compound & space group & method & result \\
\hline
Mg2Ag3SbO6 & P3_112 & r2SCAN meta-GGA & average linear coefficient of thermal expansion (CTE) at 200 K 6.8 ×10⁻⁶ K⁻¹; average linear coefficient of thermal expansion (CTE) at 300 K 8.6 ×10⁻⁶ K⁻¹; average linear coefficient of thermal expansion (CTE) at 400 K 9.6 ×10⁻⁶ K⁻¹; average linear coefficient of thermal expansion (CTE) at 500 K 10.1 ×10⁻⁶ K⁻¹; average linear coefficient of thermal expansion (CTE) at 700 K 10.6 ×10⁻⁶ K⁻¹; average linear coefficient of thermal expansion (CTE) at 1000 K 10.9 ×10⁻⁶ K⁻¹ \\
Ru2CaBa3O9 & P-3m1 & r2SCAN meta-GGA & average linear coefficient of thermal expansion (CTE) at 1000 K 12.0 ×10⁻⁶ K⁻¹; average linear coefficient of thermal expansion (CTE) at 1300 K 12.1 ×10⁻⁶ K⁻¹ \\
perovskite NbCaO3 & - & r2SCAN meta-GGA & average linear coefficient of thermal expansion (CTE) at 1000 K 10.0 ×10⁻⁶ K⁻¹; average linear coefficient of thermal expansion (CTE) at 1300 K 10.1 ×10⁻⁶ K⁻¹ \\
CoRu & Pmma & r2SCAN meta-GGA & average linear coefficient of thermal expansion (CTE) at 100 K 6.0 ×10⁻⁶ K⁻¹; average linear coefficient of thermal expansion (CTE) at 200 K 9.3 ×10⁻⁶ K⁻¹; average linear coefficient of thermal expansion (CTE) at 300 K 10.3 ×10⁻⁶ K⁻¹; average linear coefficient of thermal expansion (CTE) at 400 K 10.7 ×10⁻⁶ K⁻¹; average linear coefficient of thermal expansion (CTE) at 500 K 10.9 ×10⁻⁶ K⁻¹; average linear coefficient of thermal expansion (CTE) at 700 K 11.1 ×10⁻⁶ K⁻¹ \\